Simulation summary

At the r²SCAN+rVV10 level, MgCd2ZnTe4 (No. 121) shows a total spin moment per formula unit of 0.00 μB.
At the HSE06 level, Mn2Ti3O8 (No. 12) (remark: not the ground state) shows a total spin moment per formula unit of 10.00 μB.
According to GGA-PBEsol, Mn2VGa3 (No. 123) has a total spin moment per formula unit of 0.00 μB.
At the r²SCAN level, Al2SnSi2O8 (No. 15) shows a total spin moment per formula unit of 0.00 μB.
According to optB86b-vdW+U, CsFeI2Br (No. 12) (remark: another spin order may be lower) has a total spin moment per formula unit of 4.0 μB.
According to WC, ScFeC2 (No. 129) (remark: other calculations of this phase find no net moment) has a total spin moment per formula unit of 0.86 μB.
According to r²SCAN, SrZnSb3 (No. 129) has a total spin moment per formula unit of 0.00 μB.
According to r²SCAN, Gd7Ti5O20 (No. 1) (remark: the magnetic order is undecided) has a total spin moment per formula unit of 6.00 μB.